{"compound": "W2Se3S", "space_group": "#187", "method": "HSE06+D3", "cell volume [Å³]": 220.3, "number of formula units Z": 2}
{"compound": "pyrite-type lead dioxide", "space_group": "#205", "method": "r2SCAN meta-GGA", "cell volume (Z = 4) [Å³]": 155.5}